Simulation summary

crystal	space group	case	functional	remark	ΔE_mix [meV atom⁻¹]	solid-solution interaction parameter W [eV per shared site]	volumetric mass density [g/cm3]	relative excess volume V^E/V_Vegard [%]
Sr2Mg0.25Ca0.75WO6	I4/m, No. 87	random substitutional alloy	r2SCAN meta-GGA	The cell didn't keep the structure that is given, since the atoms of one kind of site moved 0.35 Å together, so its values are those of a distorted form	2.1	0.114	6.04	0.4